Sr4ZnFe3O12 in #229 | r2SCAN+U | elastic tensor component C11: 244 GPa | elastic tensor component C12: 95.7 GPa | elastic tensor component C44: 94.0 GPa
Ba2MgGa3Sn4 in P-4m2 | r²SCAN | elastic tensor component C11: 67.6 GPa | elastic tensor component C12: 42.2 GPa | elastic tensor component C13: 27.8 GPa | elastic tensor component C33: 69.6 GPa | elastic tensor component C44: 28.5 GPa | elastic tensor component C66: 15.8 GPa
Ba(BF4)2 in #12 | r²SCAN | elastic tensor component C46: 5.1 GPa
Sr3CaLa2Te6 in C2/m | r2SCAN+rVV10 | elastic tensor component C44: 49.2 GPa | elastic tensor component C55: 21.3 GPa | elastic tensor component C66: 17.8 GPa | elastic tensor component C15: 13.6 GPa | elastic tensor component C25: -7.9 GPa | elastic tensor component C35: -6.1 GPa
C7H10N2O5 in #4 | r2SCAN+rVV10 | elastic tensor component C44: 11.6 GPa | elastic tensor component C55: 9.7 GPa | elastic tensor component C66: 5.5 GPa | elastic tensor component C15: -0.6 GPa | elastic tensor component C25: -3.0 GPa | elastic tensor component C35: -19.4 GPa
C8H18N3S3V in P21 | r2SCAN+rVV10 | elastic tensor component C44: 6.9 GPa | elastic tensor component C55: 13.5 GPa | elastic tensor component C66: 2.6 GPa | elastic tensor component C15: 0.8 GPa | elastic tensor component C25: 0.1 GPa | elastic tensor component C35: 3.6 GPa
Ba2La2Mn4O11 in #65 | r2SCAN+U | elastic tensor component C44: 80.9 GPa | elastic tensor component C55: 103 GPa | elastic tensor component C66: 76.4 GPa
Ba5Re3O15Br in #185 | r²SCAN | elastic tensor component C11: 94.1 GPa | elastic tensor component C12: 40.4 GPa | elastic tensor component C13: 41.7 GPa | elastic tensor component C33: 89.5 GPa | elastic tensor component C44: 22.9 GPa
Zr6MoSb2 in P-62m | r²SCAN | elastic tensor component C11: 178 GPa | elastic tensor component C12: 108 GPa | elastic tensor component C13: 79.1 GPa | elastic tensor component C33: 159 GPa | elastic tensor component C44: 71.9 GPa
Y6CuAl5 in Cmmm | r²SCAN | elastic tensor component C44: 64.8 GPa | elastic tensor component C55: 67.2 GPa | elastic tensor component C66: 9.3 GPa
Ag2Mn2GeS6 in #12 | r²SCAN | elastic tensor component C46: -1.2 GPa
Ta6C3N in #146 | r²SCAN | elastic tensor component C15: 2.1 GPa